{"formula": "CsKZn2Sb2", "sg": "P-3m1", "xc": "r2SCAN+rVV10", "energy spacing of the two uppermost valence bands [eV]": 0.00}
{"formula": "NH4K5Zn4Sn5S17", "sg": "I-4m2", "xc": "r2SCAN+rVV10", "energy spacing of the two uppermost valence bands [eV]": 0.05}